DFT results

According to r²SCAN, HfZr2Rh2PdAl3 (Amm2, No. 38) has a L* value of 81, an a* value of -3, a color parameter b* of 4 and a CIELAB chroma C* of 5. According to GGA-PBEsol, CsLuTe2 (R-3m, No. 166) has a formation energy per atom of -1.32 eV/atom. According to r²SCAN, La3Rh4Ga2 (C2/m, No. 12) has a plasma energy of 3.34 eV, a root-mean-square Fermi velocity of 4.02 ×10⁵ m/s, a ρλ of 19.0 ×10⁻¹⁶ Ω m², a lowest Drude plasma frequency of 2.50 eV, a largest principal plasma frequency of 4.20 eV and a figure of merit ρλ along the optimal transport axis of 13.5 ×10⁻¹⁶ Ω m². At the r²SCAN+rVV10 level, LaSn2Bi3 (Pmc2_1, No. 26) shows a 5p orbital population per Sn atom (occupied states) of 2.3, a 6s orbital population per Bi atom (occupied states) of 1.7, a mean energy of the filled bismuth 6s states measured from the Fermi level of -10.83 eV, a 6p orbital population per Bi atom (occupied states) of 3.3 and a mean energy of the filled bismuth 6p states measured from the Fermi level of -2.33 eV. According to GGA-PBEsol, ferroelectric LiTaO3 (R3c) has a calculated Eg of 3.80 eV. When it is measured, the band gap is 4.7 eV. According to r²SCAN, RbCa(CO3)F (P-62m, No. 189) (remark: signs depend on the cell's orientation) has a r11^ion of -1.34 pm/V. According to r²SCAN, Ti4Zn3Sn (Pmma, No. 51) has a magnetization M of 0.00 μB per atom. At the r²SCAN+rVV10 level, MgHgSn2P4 (I-4, No. 82) (for T = 600 K) shows a frequency at 50% cumulative lattice thermal conductivity of 28 cm-1 and a frequency at 90% cumulative lattice thermal conductivity of 109 cm-1. According to r²SCAN, Fe2GaSi (P4/mmm) has a rigidity modulus of 124 GPa, an elastic modulus of 316 GPa, a ν of 0.28, a density ρ of 8.00 g/cm^3, a bulk modulus under hydrostatic loading of 235 GPa and a universal elastic anisotropy index of 0.23. According to GGA-PBEsol, Ni_Pd (next to 4 La and 8 Pd) in LaPd6Bi (P4/mmm, No. 123) (substitution level 1/24) has an energy of substitution of 1.05 eV. At the r²SCAN+rVV10 level, Y2N (R-3m, No. 166) shows a ρλ product along the least favorable axis of 702 ×10⁻¹⁶ Ω m². According to r²SCAN, the a-Al2O3–largely disordered LuTi interface, interfacial oxygen 7 nm⁻² (remark: a learned potential made the glass) has a separated-electrode WF of 3.282 eV. According to r²SCAN shifted to the HSE06 gap, La3GdHf4O14 (R-3m, No. 166) has an E_onset (direct absorption, α = 1/μm) of 5.93 eV, a calculated absorption onset relative to the band gap of 0.24 eV, an E_onset (direct absorption, α = 10/μm) of 6.84 eV, an α at 589 nm (direct transitions only) of 0.00 per μm and an ideal solar cell efficiency for a 0.5 μm thick absorber with direct absorption only of 0.0 %. At the r²SCAN level, YPt4Ga6 (P-6m2, No. 187) shows a 4p orbital population per Ga atom (occupied states) of 2.1 and a mean energy of the filled gallium 4p states measured from the Fermi level of -4.23 eV. At the r²SCAN level, zinc-blende AlAs (F-43m, No. 216) (for T = 300 K) shows a median mean free path Λ of thermal energy carriers of 410 nm, a thermal-conductivity-weighted median phonon group velocity of 3.2 km s⁻¹ and a τ_median of heat-conducting phonons of 100 ps. At the HSE level, Sr2BiInS5 (Cmc2_1, No. 36) shows a calculated lowest direct bandgap of 2.73 eV, a calculated fundamental gap including spin–orbit effects of 2.00 eV and a calculated direct band gap with SOC of 2.40 eV. At the r²SCAN+rVV10 level, Cs2SrPaSe4 (P2/m) shows an n-type DOS effective mass of 2.8 m0, a conduction band effective density of states Nc at 300 K of 1.2e+20 cm^-3, a spacing of the two lowest conduction bands in the spin channel of the CBM of 0.11 eV, a hole DOS effective mass of 24 m0, an effective density of states in the valence band at 300 K of 2.9e+21 cm^-3 and a separation of the two highest valence bands in the VBM spin channel of 1.42 eV. According to r²SCAN, LuNi2Ge2 (I4/mmm, No. 139) has a resistivity ρa at T = 300 K of 30 μΩ cm and a resistivity parallel to c at 300 K of 16 μΩ cm. At the r²SCAN level, PdGeTe (P2_13, No. 198) shows a density of states within about 0.4 eV of the Fermi energy of 0.297 states/eV per atom. At the r²SCAN+U level, CsAgPuCl5 (C2/c, No. 15) shows a magnetization M of 0.62 μB per atom. At the HSE level, RbBS3(001) (P2_1/c, No. 14) (11.2 Å thick film) shows a calculated Eg of 3.25 eV. According to BEEF-vdW, LaZn5 (F-43m, No. 216) has a density of states within about 0.2 eV of the Fermi energy of 0.481 states/eV per atom. According to r²SCAN + spin-orbit coupling, SrHfGeO5 (C2/c, No. 15) has a VB spin splitting of 0.00 meV, a valence-band spin-splitting coefficient α of 0.00 eV Å, a spin splitting of the conduction band of 0.00 meV and a spin-splitting coefficient αCB of 0.00 eV Å. According to r²SCAN, Bi2TeO6 (P2_1/c, No. 14) (for T = 300 K) has a third-order force as a percentage of the second-order force for classical thermal displacements of 14, a four-phonon scattering as a percentage of all scattering of heat-carrying phonons of 10 and a coherence contribution to lattice thermal conductivity in percent of 7.